We ran r2SCAN+rVV10, averaged at 300 K on Be$_{2}$ZnI$_{4}$Br$_{2}$ in P$\bar{4}$n2 and found that its average hole effective mass is 2.37 m₀.
We ran a calculation of effective masses (r2SCAN on HSE06's structure, without spin-orbit coupling) on MgLa$_{2}$BaO$_{5}$ in Immm and found that its average hole effective mass is 3.26 m₀, its conduction-band density of states effective mass is 0.96 m₀, its lightest principal electron mass is 0.58 m₀, its effective electron mass m$_{n}$* in the direction of largest mass is 1.86 m₀, its energy separation to the next conduction band at the CBM is 2.05 eV and its hole DOS mass is 5.54 m₀.
We ran r2SCAN, averaged at 300 K on 2H-WSeS in P63mc and found that its average hole effective mass is 0.74 m₀.
When m-lithium metazirconate is calculated with r2SCAN+rVV10, averaged at 300 K, the average hole effective mass is 2.30 m₀.
When zirconium diiodide in R3m is calculated with r2SCAN+rVV10, averaged at 300 K, the average hole effective mass is 0.616 m₀.
We ran a calculation of effective masses (r2SCAN on HSE06's structure, without spin-orbit coupling) on BiAsO4 in I41/a and found that its average hole effective mass is 1.27 m₀, its conduction-band density of states effective mass is 1.582 m₀, its lightest principal electron mass is 0.553 m₀, its effective electron mass m$_{n}$* in the direction of largest mass is 0.699 m₀, its energy separation to the next conduction band at the CBM is 1.45 eV and its hole DOS mass is 3.012 m₀.
When SnHfBa$_{2}$O$_{6}$ in Fm$\bar{3}$m is calculated with r2SCAN, averaged at 300 K, the average hole effective mass is 2.02 m₀.
We ran a calculation of effective masses (r2SCAN on HSE06's structure, without spin-orbit coupling) on α-TeO2 in P41212 and found that its average hole effective mass is 2.82 m₀, its conduction-band density of states effective mass is 2.64 m₀, its lightest principal electron mass is 0.99 m₀, its effective electron mass m$_{n}$* in the direction of largest mass is 1.27 m₀, its energy separation to the next conduction band at the CBM is 1.14 eV and its hole DOS mass is 7.10 m₀.
When NbHSe2 in P63/mmc is calculated with r2SCAN, averaged at 300 K, the average hole effective mass is 1.07 m₀.
When cubic rubidium lead tribromide in Pm$\bar{3}$m is calculated with r2SCAN+rVV10, averaged at 300 K, the average hole effective mass is 0.17 m₀.
We ran a calculation of effective masses (r2SCAN on HSE06's structure, without spin-orbit coupling) on AlTlCs$_{2}$H$_{6}$ in Fm$\bar{3}$m and found that its average hole effective mass is 0.40 m₀, its conduction-band density of states effective mass is 1.59 m₀, its lightest principal electron mass is 0.55 m₀, its effective electron mass m$_{n}$* in the direction of largest mass is 0.55 m₀, its energy separation to the next conduction band at the CBM is 2.44 eV and its hole DOS mass is 1.14 m₀.
When Ga$_{2}$CaGe$_{2}$O$_{8}$ in P2$_{1}$/c is calculated with r2SCAN, averaged at 300 K, the average hole effective mass is 7.16 m₀.
We ran r2SCAN+D4, averaged at 300 K on Bi3SI7 in P3m1 and found that its average hole effective mass is 2.36 m₀.
We ran r2SCAN+rVV10, averaged at 300 K on InSb$_{2}$S$_{4}$Cl in P2$_{1}$/m and found that its average hole effective mass is 2.10 m₀.
We ran r2SCAN+D4, averaged at 300 K on α-tungstic oxide in P4/nmm and found that its average hole effective mass is 1.61 m₀.
We ran r2SCAN+rVV10, averaged at 300 K on In$_{3}$TlI$_{3}$Br in Pm and found that its average hole effective mass is 0.36 m₀.
We ran r2SCAN+rVV10, averaged at 300 K on Hg$_{4}$As$_{2}$BrCl in Pmma and found that its average hole effective mass is 0.46 m₀.
When PtCd$_{2}$Te$_{2}$Br$_{4}$ in P$\bar{3}$m1 is calculated with r2SCAN, averaged at 300 K, the average hole effective mass is 1.10 m₀.
We ran r2SCAN+D4, averaged at 300 K on CuHgSeCl in Pbam and found that its average hole effective mass is 1.00 m₀.
We ran r2SCAN, averaged at 300 K on rhombohedral perovskite lanthanum gallate and found that its average hole effective mass is 1.52 m₀.
We ran r2SCAN+rVV10, averaged at 300 K on In3Te4Cl in Cm and found that its average hole effective mass is 0.80 m₀.
We ran r2SCAN, averaged at 300 K on Ti$_{2}$Pb$_{3}$O$_{7}$ in Imm2 and found that its average hole effective mass is 0.86 m₀.
When SrSb2O6 in C2/m is calculated with a calculation of effective masses (r2SCAN on HSE06's structure, without spin-orbit coupling), the average hole effective mass is 3.92 m₀, the conduction-band density of states effective mass is 0.43 m₀, the lightest principal electron mass is 0.37 m₀, the effective electron mass m$_{n}$* in the direction of largest mass is 0.55 m₀, the energy separation to the next conduction band at the CBM is 2.62 eV and the hole DOS mass is 8.13 m₀.
When ZnLiSbO$_{4}$ in Imma is calculated with r2SCAN, averaged at 300 K, the average hole effective mass is 3.03 m₀.
We ran r2SCAN+rVV10, averaged at 300 K on delafossite CuTaN2 in R-3m and found that its average hole effective mass is 0.39 m₀.
We ran r2SCAN+rVV10, averaged at 300 K on Cu$_{2}$Pb$_{3}$Si$_{2}$S$_{8}$ in C2 and found that its average hole effective mass is 2.08 m₀.
We ran a calculation of effective masses (r2SCAN on HSE06's structure, without spin-orbit coupling) on MgCd2TeO6 in R3 and found that its average hole effective mass is 5.43 m₀, its conduction-band density of states effective mass is 0.27 m₀, its lightest principal electron mass is 0.26 m₀, its effective electron mass m$_{n}$* in the direction of largest mass is 0.29 m₀, its energy separation to the next conduction band at the CBM is 4.10 eV and its hole DOS mass is 16.52 m₀.
We ran a calculation of effective masses (r2SCAN on HSE06's structure, without spin-orbit coupling) on gamma-triphosphorus pentanitride and found that its average hole effective mass is 1.05 m₀, its conduction-band density of states effective mass is 2.53 m₀, its lightest principal electron mass is 0.84 m₀, its effective electron mass m$_{n}$* in the direction of largest mass is 1.67 m₀, its energy separation to the next conduction band at the CBM is 1.29 eV and its r²SCAN hole DOS mass m$_{dh}$ is 3.19 m₀.